Calculations on trigonal Al4Ir2O9 (P-3c1, #165) with HSE06 yield a unit cell volume (30 atoms) of 278.4 Å³. With LDA, we obtain for trigonal Sc2Ge2Se5 (P-3m1, #164) a unit cell volume (Z = 1) of 199.5 Å³. With r2SCAN, we obtain for monoclinic GdZn3O4 (P21/m, #11) a unit cell volume (Z = 10) of 1030 Å³. With r2SCAN, we obtain for monoclinic PbCd3Si2O9 (P21/c, #14) a unit cell volume of 775.2 Å³, a number of atoms in the cell of 60 and a volume per atom of 12.92 Å³. Calculations on orthorhombic MoPtSi (Pnma, #62) with r2SCAN yield a unit cell volume of 173.2 Å³ and a number of atoms in the cell of 12. With r2SCAN, we obtain for rhombohedral PtZnPb2O6 (R3, #146) a unit cell volume (hexagonal axes) of 385.7 Å³, a number of formula units Z of 3 and a volume per atom of 12.86 Å³. With r2SCAN, we obtain for AgCNO (Pnnm) a unit cell volume of 235.4 Å³ and a number of formula units Z of 4. Calculations on cubic AlN (F-43m, #216) with LDA yield a unit cell volume of 82.19 Å³ and a number of formula units Z of 4.